First-principles data

Ti2HfN3 (space group C2/m, no. 12) by AM05 -> density of states within about 0.4 eV of the Fermi level 0.394 states/eV per atom
rhombohedral MoS2, Mo-site Ge (Ge_Mo), substituted fraction x = 1/16 by DFT-LDA (remark: doubtful) -> net spin moment of the cell 0.001 μB
WTi3N6 (space group Ia-3, no. 206) by r2SCAN meta-GGA -> theoretical least direct gap 0.90 eV
ordered CdSiAs0.5P1.5 (space group C2, no. 5), Cd-site In (In_Cd), at the defect's most favorable μ limit by r2SCAN with HSE06 band edges -> formation energy with Fermi level in mid gap 0.32 eV
O3-RhNaO₂, substitutional Ho on the Na site by r2SCAN with HSE06 band edges (remark: further charges may be stable; 4f levels left out) -> transition level above valence band (+2/+1) 2.00 eV, transition level below conduction band (+2/+1) 1.22 eV
CuRhRaH6 (space group P6_3/m, no. 176) by r2SCAN+rVV10 -> density 6.55 g/cm³, energy above competing phases -13 meV/atom, cohesive energy 3.22 eV/atom
sapphire (Al2O3), Zr–Ge complex (Zr_Al–Ge_Al) by r2SCAN meta-GGA -> binding energy (positive if they attract) (Ge_Al(+1) + Zr_Al(+1) → Ge_Al–Zr_Al(+2)) -0.35 eV, binding energy (positive if they attract) (Ge_Al(-1) + Zr_Al(+1) → Ge_Al–Zr_Al(0)) 1.55 eV, binding energy (positive if they attract) (Ge_Al(-1) + Zr_Al(0) → Ge_Al–Zr_Al(-1)) 1.10 eV, binding energy (positive if they attract) (Ge_Al(-1) + Zr_Al(-1) → Ge_Al–Zr_Al(-2)) 1.43 eV
ScNiRh2 (space group P4/mmm) by r2SCAN meta-GGA -> quadrupole coupling size (Ni) 0.658 MHz, highest NQR line (Ni) 0.329 MHz, field gradient Vzz (Rh) -6.39 ×10²¹ V/m², field gradient's asymmetry (Rh) 0.15
SnPt3La4 (space group Pmm2, no. 25) by r2SCAN meta-GGA -> reflectance (450 nm) 45 %, reflectance (550 nm) 44 %, reflectance (633 nm) 48 %, reflectance (650 nm) 49 %
ZrNF (space group P2_1/c, no. 14), (11-1) surface, F-terminated, with N beneath, from the bulk band edges by HSE06 hybrid DFT -> surface electron affinity 2.77 eV
InRuSc (space group Cmcm, no. 63) by r2SCAN meta-GGA -> states at the Fermi level per eV per atom of its element (Sc 3d) 0.24, states at the Fermi level per eV per atom of its element (Ru 4d) 0.18, states at the Fermi level per eV per atom of its element (In 5s) 0.033, states at the Fermi level per eV per atom of its element (In 5p) 0.10
C18H8N4O2 (space group P2_1/c, no. 14), under 4 GPa pressure by MACE-MPA-0+D3(BJ) (machine-learned potential) -> lowest optical phonon at the zone centre (negative if imaginary) 42.50 cm⁻¹
ReInSr2N4 (space group P-1, no. 2) by r2SCAN meta-GGA -> bulk modulus 61 GPa
Cu6As (space group R-3m, no. 166) by r2SCAN meta-GGA -> states at the Fermi level 0.24 per eV per atom
Ga2Co21B6 (space group Fm-3m, no. 225) by r2SCAN meta-GGA -> rms displacement along one axis at 0 K (Co) 0.040 Å, rms displacement along one axis at 0 K (Ga) 0.045 Å, rms displacement along one axis at 0 K (B) 0.059 Å
WMoSe4 (space group P-6m2), at 300 K by r2SCAN+rVV10 -> median speed (heat carriers along the worst direction) 1.4 km/s, median lifetime (heat carriers along the worst direction) 110 ps
Ru5Ni2Si2Ge2 (space group P3m1) by mBEEF -> density of states within about 0.4 eV of the Fermi level 0.698 states/eV per atom
AuPdTaTi (space group P4mm, no. 99) by r2SCAN meta-GGA -> states at the Fermi level 0.42 per eV per atom
Co2CrV (space group P4/mmm, no. 123) by r2SCAN meta-GGA -> absorption of a small sphere in water (400 to 700 nm) 8.5 μm²/μm³, absorption of a small sphere in water (700 to 1350 nm) 4.0 μm²/μm³
NbSI3 (space group C2) by r2SCAN+D4 -> theoretical band gap 1.36 eV
scheelite WCaO4 by r2SCAN shifted to the HSE06 gap -> refractive index at long wavelengths 1.98, electronic permittivity 3.91, refractive index at 589 nm 2.01, birefringence at long wavelengths 0.043, birefringence at 589 nm 0.046, Abbe number 38 [measured: refractive index 1.92 (tetragonal, anisotropic), electronic permittivity 3.75 (scheelite, along c), size of the birefringence 0.016 (scheelite, at 589 nm, natural)]
MgTe2F10 (space group Ibam, no. 72) by r2SCAN+rVV10 (remark: has imaginary modes) -> most imaginary phonon frequency -66 cm-1, highest phonon frequency 673 cm-1, highest longitudinal phonon frequency at gamma 673 cm-1
zinc blende ZnS, S-site Cl (Cl_S) by r2SCAN with HSE06 band edges -> transition level above valence band (+1/0) 3.33 eV, transition level below conduction band (+1/0) 0.04 eV [measured: ZnS (phase not stated): defect level below the conduction band 100 meV, or 0.1 eV (for Cl, donor, anion site)]
PtNbS3Se (space group P3m1, no. 156) by rVV10 -> lowest optical phonon at the zone centre (negative if imaginary) 12.00 cm⁻¹